Simulation summary

1. CoZn3O4 [Pmn2_1]: r2SCAN+U mean on site force constant (Zn) 176 N/m, mean on site force constant (Co) 191 N/m, mean on site force constant (O) 202 N/m
2. Be2AgTlF6 [C2/c]: r2SCAN shifted to the HSE06 gap onset of direct absorption at 1 per μm 5.65 eV, calculated onset above band gap 0.41 eV, onset of direct absorption at 10 per μm 5.83 eV, direct absorption at 589 nm 0.00 per μm, efficiency of an ideal solar cell 0.5 μm thick by direct absorption 0.0 %
3. CuRhBa2 [P6_3/mmc]: r2SCAN+rVV10 colour CIELAB (L*) 71, colour CIELAB (a*) -2, colour CIELAB (b*) -2, colour CIELAB (C*) 3
4. VB2O4 [C2/c]: r2SCAN+U shifted to the HSE06 gap refractive index at long wavelengths 1.84, electronic permittivity 3.38, refractive index at 589 nm 1.86, birefringence at long wavelengths 0.081, birefringence at 589 nm 0.093, Abbe number 52
5. Cu3Pd5 [I4mm]: r²SCAN density 10.95 g/cm³, mean distance to the nearest neighbour 2.610 Å, lattice constant a 3.820 Å, lattice constant c 15.02 Å, mean distance from the Pd site to its 12 nearest neighbours 2.714 Å
6. Ir3NiLa4 [Pmm2]: r²SCAN volume 24 Å³/atom
7. RuFeSrO6 [P312], temp. 600 K: r2SCAN+U cubic forces at classical thermal displacements percent of harmonic 23, four phonon percent of heat carrying phonons scattering 12, tunnelling percent of conductivity 10
8. cubic silicon(111)/trigonal bismuth phosphate (0001): r2SCAN+rVV10 shortest distance across 1.70 Å
9. CuTlSb2Te4 [R3m], carriers: holes, per-atom: 0.05: r²SCAN superconducting temperature with 0.05 holes per atom in r2SCAN 0.7 K, superconducting temperature by anisotropic theory with 0.05 holes per atom in r2SCAN 0.7 K, electron-phonon coupling λ with 0.05 holes per atom in r2SCAN 0.53, logarithmic mean energy of the phonons that couple with 0.05 holes per atom in r2SCAN 4.8 meV
10. Zn2Zr4S [C2/m]: r²SCAN (remark: metallic, and in good metals electrons carry most of the heat) bulk over shear modulus 2.41, longitudinal sound speed 5.31 km/s, transverse sound speed 2.74 km/s, mean sound speed 3.07 km/s, Debye temperature 340 K, minimum lattice thermal conductivity 0.83 W/(m K)
11. Cu$_2$Ga$_2$SeS$_3$ [C2], dysprosium-for-copper substitution: r2SCAN with HSE06 band edges (remark: further charges may be stable) emission width at 300 K (hole capture at charge 0) 0.39 eV
12. Al2Zn4Ba3 [C2/m]: r²SCAN elastic constant (C46) 7.0 GPa
13. Ga2Pd2Mg [P4/mbm]: r²SCAN resistivity times mean free path along worst axis 21.4 ×10⁻¹⁶ Ω m²
14. AuRh2Hf [P4/mmm]: r²SCAN bulk modulus 219 GPa
15. Y3CoAl3 [Cmcm]: r²SCAN volume 22 Å³/atom
16. β-BeLi2SiO4, temp. 600 K: r²SCAN lattice thermal conductivity (a) 12 W/(m K), lattice thermal conductivity (b) 11 W/(m K), lattice thermal conductivity (c) 12 W/(m K)
17. AgYSe2 (001) [P-42_1m], slab thickness = 8.6 Å: HSE surface electron affinity 3.3 eV
18. BeP2O6 [P2_1/c], temp. 600 K: r²SCAN cubic forces at classical thermal displacements percent of harmonic 18, four phonon percent of heat carrying phonons scattering 33, tunnelling percent of conductivity 40
19. amorphous Sr52Si36Ta12 oxynitride with 15% N: HSE (remark: a learned potential made the glass) calculated gap with tail states 4.279 eV
20. BeHgZnS3 [Imm2], +1.5% biaxial strain in the (100) plane, other dimensions held: r²SCAN lowest optical phonon at the zone centre (negative if imaginary) 33.36 cm⁻¹, mean electronic relative permittivity 6.295, long-wavelength refractive index (mean over directions) 2.509
21. orthorhombic Bi2GeO5(100)/cubic carbon(100): r2SCAN+rVV10 shortest distance across 1.22 Å
22. TiNbAs [P4/nmm]: SCAN+rVV10 formation energy -0.5 eV/atom
23. GaInAg2O4 [Pmma]: GGA-PBEsol lowest optical phonon at the zone centre (negative if imaginary) 30.82 cm⁻¹
24. YMgZn1−xAlx (x = 0.762) [P-62m], chemically disordered alloy: r²SCAN volume 23 Å³/atom